* CaGd4ON4 (space group #87): r2SCAN+SOC spin magnetisation 2.15 T
* MnNi9Sb2 (space group P4/mmm): r2SCAN+SOC spin magnetisation 0.50 T